DFT results

* Zr-Al-Ni amorphous alloy (27 at.% Al and 18 at.% Ni, balance Zr): r²SCAN (remark: a learned potential made the glass; this method failed its lab check) total thermal conductivity at 300 K 4.46 W/(m K), electronic thermal conductivity at 300 K 3.94 W/(m K), vibrational thermal conductivity at 300 K 0.53 W/(m K)
* Ni7Si3 amorphous alloy: r²SCAN (remark: a learned potential made the glass; this method failed its lab check) total thermal conductivity at 300 K 6.99 W/(m K), electronic thermal conductivity at 300 K 6.13 W/(m K), vibrational thermal conductivity at 300 K 0.87 W/(m K)
* Mo-Ni-Nb amorphous alloy (32 at.% Ni and 12 at.% Nb, balance Mo): r²SCAN (remark: a learned potential made the glass; this method failed its lab check) total thermal conductivity at 300 K 7.23 W/(m K), electronic thermal conductivity at 300 K 6.42 W/(m K), vibrational thermal conductivity at 300 K 0.81 W/(m K)
* Zr-Pt-P amorphous alloy (35 at.% Pt and 15 at.% P, balance Zr): r²SCAN (remark: a learned potential made the glass; this method failed its lab check) total thermal conductivity at 300 K 3.72 W/(m K), electronic thermal conductivity at 300 K 3.34 W/(m K), vibrational thermal conductivity at 300 K 0.39 W/(m K)
* La-Ti-Ca-W amorphous alloy (26 at.% Ti, 24 at.% Ca and 6 at.% W, balance La): r²SCAN (remark: a learned potential made the glass; the alloy has partly unmixed; this method failed its lab check) total thermal conductivity at 300 K 4.13 W/(m K), electronic thermal conductivity at 300 K 3.90 W/(m K), vibrational thermal conductivity at 300 K 0.23 W/(m K)